Q: What does r2SCAN+rVV10 give for cubic Br8Na6Zn (space group Fm-3m, #225)?
A: The electric field gradient V_zz at Na is 0.23 ×10²¹ V/m², the EFG asymmetry parameter η at the Na site is 0.61, the Na quadrupolar coupling constant C_Q (absolute value) is 0.577 MHz, the highest Na NQR frequency is 0.306 MHz and the electric field gradient V_zz at Zn is 0.00 ×10²¹ V/m².

Task: estimate the DFT-r2SCAN result for tetragonal La2NiPt3Sn4 (space group P-4m2, #115).
Answer: electric field gradient V_zz at La 4.38 ×10²¹ V/m², EFG asymmetry parameter η at the La site 0.26, La quadrupolar coupling constant C_Q (absolute value) 21.8 MHz and highest La NQR frequency 4.64 MHz

Q: What does DFT-r2SCAN give for orthorhombic CrMgS4Sc (space group Imma, #74)?
A: The electric field gradient V_zz at Mg is 0.119 ×10²¹ V/m², the EFG asymmetry parameter η at the Mg site is 1, the Mg quadrupolar coupling constant C_Q (absolute value) is 0.574 MHz, the highest Mg NQR frequency is 0.152 MHz, the electric field gradient V_zz at Sc is 1.14 ×10²¹ V/m² and the EFG asymmetry parameter η at the Sc site is 0.25.

Task: estimate the DFT-r2SCAN result for orthorhombic Mg2N4ReSr (space group Pmn21, #31).
Answer: electric field gradient V_zz at Sr -5.22 ×10²¹ V/m², EFG asymmetry parameter η at the Sr site 0.87, Sr quadrupolar coupling constant C_Q (absolute value) 38.5 MHz, highest Sr NQR frequency 6.01 MHz, electric field gradient V_zz at Mg 0.98 ×10²¹ V/m² and EFG asymmetry parameter η at the Mg site 0.13

Task: estimate the r2SCAN+rVV10 result for Y3Te2Se (space group C2/m).
Answer: electric field gradient V_zz at Se -0.74 ×10²¹ V/m² and EFG asymmetry parameter η at the Se site 0.37

Task: estimate the DFT-r2SCAN result for BaLaMg2 (space group P4/mmm).
Answer: electric field gradient V_zz at Ba -4.27 ×10²¹ V/m², EFG asymmetry parameter η at the Ba site 0.00, Ba quadrupolar coupling constant C_Q (absolute value) 24.4 MHz and highest Ba NQR frequency 12.2 MHz

Task: estimate the r2SCAN+rVV10 result for trigonal BrGaY (space group P-3m1, #164).
Answer: electric field gradient V_zz at Br -2.39 ×10²¹ V/m², EFG asymmetry parameter η at the Br site 0.00, Br quadrupolar coupling constant C_Q (absolute value) 17.9 MHz and highest Br NQR frequency 8.94 MHz

Q: What does DFT-r2SCAN give for orthorhombic Ca5In6Mg (space group Immm, #71)?
A: The electric field gradient V_zz at Mg is -0.48 ×10²¹ V/m², the EFG asymmetry parameter η at the Mg site is 0.88, the Mg quadrupolar coupling constant C_Q (absolute value) is 2.30 MHz and the highest Mg NQR frequency is 0.621 MHz.

Q: What does r2SCAN+U give for tetragonal Cl5ORb2U (space group I4mm, #107)?
A: The electric field gradient V_zz at Rb is 0.60 ×10²¹ V/m², the EFG asymmetry parameter η at the Rb site is 0.25, the Rb quadrupolar coupling constant C_Q (absolute value) is 1.92 MHz, the highest Rb NQR frequency is 0.971 MHz, the electric field gradient V_zz at O is -0.035 ×10²¹ V/m² and the EFG asymmetry parameter η at the O site is 0.00.

Q: What does DFT-r2SCAN give for tetragonal GdIn (space group P4/mmm, #123)?
A: The electric field gradient V_zz at Gd is 1.05 ×10²¹ V/m², the EFG asymmetry parameter η at the Gd site is 0.00, the Gd quadrupolar coupling constant C_Q (absolute value) is 32.1 MHz, the highest Gd NQR frequency is 16.1 MHz, the electric field gradient V_zz at In is -14.9 ×10²¹ V/m² and the EFG asymmetry parameter η at the In site is 0.00.

Task: estimate the DFT-r2SCAN result for G-phase Al16Co7Zr6.
Answer: electric field gradient V_zz at Zr 7.75 ×10²¹ V/m², EFG asymmetry parameter η at the Zr site 0.00, Zr quadrupolar coupling constant C_Q (absolute value) 33.0 MHz and highest Zr NQR frequency 9.89 MHz

Q: What does DFT-r2SCAN give for hexagonal Ac3Cl3O6W (space group P63/m, #176)?
A: The electric field gradient V_zz at Ac is -8.98 ×10²¹ V/m², the EFG asymmetry parameter η at the Ac site is 0.64, the electric field gradient V_zz at W is -47.1 ×10²¹ V/m², the EFG asymmetry parameter η at the W site is 0.00, the electric field gradient V_zz at O is 4.21 ×10²¹ V/m² and the EFG asymmetry parameter η at the O site is 0.85.

Q: What does r2SCAN+rVV10 give for rhombohedral CuK5Sb2 (space group R-3m, #166)?
A: The electric field gradient V_zz at Cu is -8.43 ×10²¹ V/m², the EFG asymmetry parameter η at the Cu site is 0.00, the Cu quadrupolar coupling constant C_Q (absolute value) is 44.9 MHz, the highest Cu NQR frequency is 22.4 MHz, the electric field gradient V_zz at Sb is 0.77 ×10²¹ V/m² and the EFG asymmetry parameter η at the Sb site is 0.00.

Task: estimate the DFT-r2SCAN result for NiPS (space group Pmn21).
Answer: electric field gradient V_zz at S 9.00 ×10²¹ V/m², EFG asymmetry parameter η at the S site 0.74, S quadrupolar coupling constant C_Q (absolute value) 15.1 MHz and highest S NQR frequency 8.21 MHz

Task: estimate the DFT-r2SCAN result for monoclinic Hf3O8Pb (space group P2, #3).
Answer: electric field gradient V_zz at Pb 8.75 ×10²¹ V/m² and EFG asymmetry parameter η at the Pb site 0.55

Task: estimate the DFT-r2SCAN result for tetragonal CeSnTl2 (space group P4/mmm, #123).
Answer: electric field gradient V_zz at Tl 24.2 ×10²¹ V/m², EFG asymmetry parameter η at the Tl site 0.11, electric field gradient V_zz at Sn 22.1 ×10²¹ V/m² and EFG asymmetry parameter η at the Sn site 0.09

Task: estimate the DFT-r2SCAN result for monoclinic HfOZr (space group P21/c, #14).
Answer: electric field gradient V_zz at Hf -5.83 ×10²¹ V/m², EFG asymmetry parameter η at the Hf site 0.88, Hf quadrupolar coupling constant C_Q (absolute value) 475 MHz, highest Hf NQR frequency 93.3 MHz, electric field gradient V_zz at Zr 3.37 ×10²¹ V/m² and EFG asymmetry parameter η at the Zr site 0.64

Task: estimate the DFT-r2SCAN result for trigonal GeO6SbTl (space group P-31c, #163).
Answer: electric field gradient V_zz at Sb 5.62 ×10²¹ V/m², EFG asymmetry parameter η at the Sb site 0.00, Sb quadrupolar coupling constant C_Q (absolute value) 73.8 MHz, highest Sb NQR frequency 22.1 MHz, electric field gradient V_zz at O -11.4 ×10²¹ V/m² and EFG asymmetry parameter η at the O site 0.09

Q: What does r2SCAN+U give for monoclinic AgCaFeLaO6 (space group Pc, #7)?
A: The electric field gradient V_zz at Ag is -10.8 ×10²¹ V/m², the EFG asymmetry parameter η at the Ag site is 0.21, the electric field gradient V_zz at Ca is -2.01 ×10²¹ V/m², the EFG asymmetry parameter η at the Ca site is 0.34, the Ca quadrupolar coupling constant C_Q (absolute value) is 1.98 MHz and the highest Ca NQR frequency is 0.419 MHz.

Q: What does DFT-r2SCAN give for orthorhombic CuLiSe (space group Pnma, #62)?
A: The electric field gradient V_zz at Li is -0.031 ×10²¹ V/m², the EFG asymmetry parameter η at the Li site is 0.43, the Li quadrupolar coupling constant C_Q (absolute value) is 0.030 MHz, the highest Li NQR frequency is 0.015 MHz, the electric field gradient V_zz at Cu is -0.51 ×10²¹ V/m² and the EFG asymmetry parameter η at the Cu site is 0.19.

Q: What does DFT-r2SCAN give for orthorhombic Mg2PtSr (space group Cmcm, #63)?
A: The electric field gradient V_zz at Sr is 6.57 ×10²¹ V/m², the EFG asymmetry parameter η at the Sr site is 0.88, the Sr quadrupolar coupling constant C_Q (absolute value) is 48.5 MHz, the highest Sr NQR frequency is 7.55 MHz, the electric field gradient V_zz at Mg is 1.41 ×10²¹ V/m² and the EFG asymmetry parameter η at the Mg site is 0.59.

Q: What does DFT-r2SCAN give for monoclinic Ca3Ga2N4 (space group C2/m, #12)?
A: The electric field gradient V_zz at Ga is -12.1 ×10²¹ V/m², the EFG asymmetry parameter η at the Ga site is 0.01, the Ga quadrupolar coupling constant C_Q (absolute value) is 50.1 MHz and the highest Ga NQR frequency is 25.1 MHz.

Q: What does r2SCAN+rVV10 give for orthorhombic AgAuSe4Sn (space group Imma, #74)?
A: The electric field gradient V_zz at Ag is -5.11 ×10²¹ V/m², the electric field gradient V_zz at Sn is -11.5 ×10²¹ V/m² and the EFG asymmetry parameter η at the Sn site is 0.23.

Task: estimate the DFT-r2SCAN result for tetragonal LaMg9Pt2 (space group I41/amd, #141).
Answer: electric field gradient V_zz at La -2.80 ×10²¹ V/m², EFG asymmetry parameter η at the La site 0.00, La quadrupolar coupling constant C_Q (absolute value) 13.9 MHz and highest La NQR frequency 2.99 MHz